DFT results

SrBi2O4 (C2/m)
functional: MACE-MPA-0+D3(BJ) (machine-learned potential)
unit cell volume: 513.3 Å³
number of atoms in the cell: 28